Simulation summary

r2SCAN+rVV10 gives monoclinic Au4SnBi5 in No. 12 a volume of the conventional unit cell of 541.8 Å³, a number of atoms in the cell of 20 and a volume per atom of 27.09 Å³.
r²SCAN gives monoclinic Bi2Sb2SeSTe4 in No. 8 a unit cell volume of 653.3 Å³ and a number of formula units Z of 2.
r²SCAN predicts that BaAuGaGe2 in I-4m2 has a cell volume V of 227.7 Å³, a number of atoms in the cell of 10 and a volume per atom of 22.77 Å³.
r²SCAN gives Li2Ca2O3 in R-3m a unit-cell volume (hexagonal axes) of 239.4 Å³, a number of atoms in the cell of 21 and a volume per atom of 11.40 Å³.